Computed values

crystal	symmetry	method	result
L1₂-ordered AgPt₃	-	EAM (force field)	unit cell volume 60.25 Å³; number of formula units Z 1
tetragonal Ag₄AlGaY₆	I4/mmm	PET-OMat-S (machine-learned potential)	unit cell volume 572.9 Å³; number of atoms in the cell 24